{"compound": "K2HgO2", "space_group": "I4/mmm", "method": "GLLB-SC", "mean electron mass [electron masses]": 1.15}
{"compound": "zinc-blende aluminium arsenide", "space_group": "F-43m", "system": "under biaxial strain of +1.6% in the (111) plane", "lab value": "unstrained AlAs (F-43m): electron mass 0.35 m_e (density-of-states, approximate)", "method": "PBEsol", "mean electron mass [electron masses]": 0.32}
{"compound": "cubic perovskite caesium cadmium fluoride", "space_group": "Pm-3m", "system": "under biaxial strain of +2% in the (001) plane", "method": "PBEsol", "mean electron mass [electron masses]": 0.40}
{"compound": "Na2HgO2", "space_group": "I4/mmm", "method": "PBEsol", "mean electron mass [electron masses]": 0.65}
{"compound": "Mn3GeSeS3", "space_group": "R3m", "method": "r2SCAN+rVV10", "mean electron mass [electron masses]": 0.44}
{"compound": "AlB3N4", "space_group": "P-43m", "method": "WC", "mean electron mass [electron masses]": 0.40}
{"compound": "zinc-blende gallium(III) antimonide", "space_group": "F-43m", "system": "P = 1 GPa", "lab value": "GaSb (zinc blende, F-43m) at ambient pressure: electron mass 0.0405 m_e", "method": "MS2", "mean electron mass [electron masses]": 0.03}
{"compound": "lanthanum scandium aluminum oxide LaScAl2O6", "space_group": "P4/mmm", "method": "PBE", "mean electron mass [electron masses]": 0.81}
{"compound": "rubidium indium selenide", "space_group": "R-3m", "method": "WC", "mean electron mass [electron masses]": 0.13}
{"compound": "ordered Mg0.5Cd0.5GeO3", "space_group": "R3", "method": "PBEsol", "mean electron mass [electron masses]": 0.26}
{"compound": "rosiaite (lead metaantimonate)", "method": "r2SCAN", "mean electron mass [electron masses]": 0.43}
{"compound": "lead(II) titanate", "space_group": "P4mm", "method": "r2SCAN", "remark": "doubtful", "mean electron mass [electron masses]": 0.92}
{"compound": "rock-salt calcium monosulfide", "space_group": "Fm-3m", "system": "under biaxial strain of -0.75% in the (001) plane", "method": "GLLB-SC", "remark": "doubtful", "mean electron mass [electron masses]": 0.43}
{"compound": "ordered InTe0.5Se0.5", "space_group": "R3m", "system": "two-dimensional structure, layer count 2", "method": "LDA", "mean electron mass [electron masses]": 0.13}
{"compound": "rock-salt burnt lime", "space_group": "Fm-3m", "system": "[111] axis strained uniaxially by -1.6%", "lab value": "unstrained CaO (phase not stated): electron mass 0.5 m_e (700 K, Hall mobility)", "method": "PBEsol", "mean electron mass [electron masses]": 0.54}
{"compound": "AlB2N2P", "space_group": "I-4m2", "system": "-1.2% biaxial strain in the (001) plane", "method": "PBE", "mean electron mass [electron masses]": 0.35}